- RbHgClF2 (space group P4/mmm): r2SCAN avg. Bader charge (Rb) 0.90 e, avg. Bader charge (Hg) 1.21 e, avg. Bader charge (Cl) -0.62 e, avg. Bader charge (F) -0.74 e
- magnesium aluminum vanadium sulfide (MgAlVS4) (space group Imma, No. 74): r2SCAN shifted to the HSE06 gap theoretical E_onset − E_g 0.33 eV, absorption threshold for vertical transitions at α = 10 μm⁻¹ 2.38 eV, direct contribution to the absorption coefficient at 589 nm 2.9 per μm, photovoltaic efficiency limit of a 0.5 μm film from direct optical transitions 19.8 %
- Ni7SnSb2 (space group I4/mmm), 119Sn Mössbauer spectrum: r2SCAN Sn Mössbauer isomer shift with respect to CaSnO3 or SnO2 1.31 mm/s, nuclear quadrupole splitting of Sn 0.23 mm/s, electric field gradient V_zz at Sn -2.81 ×10²¹ V/m², EFG asymmetry parameter η at the Sn site 0.00
- InAlS2 (space group C2): PBEsol relative permittivity ε_r (electronic contribution, averaged over directions) 7.078, long-wavelength index of refraction (isotropic average) 2.660
- Li-Cu-Sn compound LiCu2Sn (space group P63/mmc, No. 194), (21-30) surface: r2SCAN surface energy per unit area 1.0 J/m²
- ZrSnS2Te2 (space group P3m1, No. 156): r2SCAN density of electronic states g(E) within roughly 0.4 eV on either side of the Fermi level 0.313 states/eV per atom
- lithium gold bromide (LiAuBr2) (space group R-3m, No. 166): r2SCAN50 theoretical direct band gap 7.031 eV
- Cu2CdGeTe3Se (space group Cm, No. 8), Ta replacing Cu (Ta_{Cu}): r2SCAN+rVV10, against HSE06's band edges defect PL peak position 0.34 eV, classical carrier capture barrier ΔE_b 0.44 eV